DFT results

| formula | space group | method | remark | result |
|---|---|---|---|---|
| C14 TiCr$_{2}$ | P6$_{3}$/mmc | AM05 | - | volume of the conventional unit cell 155.6 Å³; number of atoms in the cell 12 |
| chalcopyrite copper gallium disulfide | I-42d | BEEF-vdW | - | volume of the conventional unit cell (Z = 4) 312.6 Å³ |
| rhombohedral TlErS$_{2}$ | R-3m | r2SCAN+rVV10 | - | volume of the conventional unit cell (hexagonal axes) 302.0 Å³; number of formula units Z 3 |
| trigonal Sn$_{3}$SeTe$_{2}$ | P-3m1 | GGA-PBEsol | - | volume of the conventional unit cell (Z = 1) 175.4 Å³ |
| GeSi9 | R3m | DFT-LDA | - | volume of the conventional unit cell (hexagonal axes) 600.7 Å³; number of formula units Z 3; volume per atom 20.02 Å³ |
| hexagonal Ti$_{4}$CuInC$_{2}$ | P-6m2 | MS-B86bl | - | volume of the conventional unit cell 112.3 Å³; number of formula units Z 1 |
| tetragonal CaYGaO$_{4}$ | I4mm | MACE-MPA-0 (machine-learned potential) | - | volume of the conventional unit cell 172.5 Å³; number of atoms in the cell 14; volume per atom 12.32 Å³ |
| monoclinic TiSn$_{2}$S$_{4}$Se$_{2}$ | Cm | MACE-MPA-0+D3(BJ) (machine-learned potential) | - | volume of the conventional unit cell (Z = 2) 392.9 Å³ |
| orthorhombic InGa$_{3}$AlAs$_{5}$ | Imm2 | r2SCAN meta-GGA | - | volume of the conventional unit cell 477.3 Å³; number of formula units Z 2 |
| cubic Y$_{2}$Ni$_{6}$B | Fm-3m | vdW-DF2 | - | volume of the conventional unit cell (Z = 4) 518.1 Å³ |
| monoclinic La$_{4}$Ga$_{2}$N$_{5}$ | C2/m | GGA-PBE | - | volume of the conventional unit cell (Z = 2) 399.5 Å³; volume per atom 18.16 Å³ |
| trigonal Al$_{4}$TeSe$_{2}$S | P3m1 | PBE+D3(BJ) | - | volume of the conventional unit cell 201.1 Å³; number of atoms in the cell 8; volume per atom 25.14 Å³ |
| trigonal Pt$_{2}$Pd$_{3}$Ge$_{2}$Si$_{3}$ | P3m1 | SevenNet-0 (machine-learned potential) | doubtful: it relaxed to a cell whose proportions differ from the given one's by over 8% | volume of the conventional unit cell 169.9 Å³; number of atoms in the cell 10; volume per atom 16.99 Å³ |
| monoclinic calcium thiocyanate | P2$_{1}$/c | r2SCAN+rVV10 | - | volume of the conventional unit cell (14 atoms) 263.8 Å³ |
| monoclinic SnSSe | Cm | GGA-PBEsol | - | volume of the conventional unit cell (Z = 8) 594.8 Å³ |
| orthorhombic Zr$_{3}$Pd$_{2}$Cu | Cmmm | EAM (force field) | doubtful: it relaxed to a cell whose proportions differ from the given one's by over 8% | volume of the conventional unit cell 223.7 Å³; number of atoms in the cell 12 |